{"compound": "Pt2Ti2S3Se5", "space_group": "Pm, No. 6", "method": "r2SCAN+D3(BJ)", "lowest optical phonon at the zone centre (negative if imaginary) [cm⁻¹]": -53.83}
{"compound": "Mg2Zr2GaAl", "space_group": "P-6m2", "method": "DFT-r2SCAN", "states at the Fermi level per eV per atom of its element (Zr 4d)": 0.72, "states at the Fermi level per eV per atom of its element (Ga 4s)": 0.003, "states at the Fermi level per eV per atom of its element (Ga 4p)": 0.075, "states at the Fermi level per eV per atom of its element (Al 3p)": 0.062}
{"compound": "Ge5SiN8", "space_group": "R-3m, No. 166", "method": "PET-MAD-S 1.6 (machine-learned potential)", "bulk modulus [GPa]": 244}
{"compound": "SnCa2O2S2", "space_group": "C2/m, No. 12", "system": "at 600 kelvin", "method": "DFT-r2SCAN", "cubic forces at classical thermal displacements percent of harmonic": 25, "four phonon percent of heat carrying phonons scattering": 20, "tunnelling percent of conductivity": 18}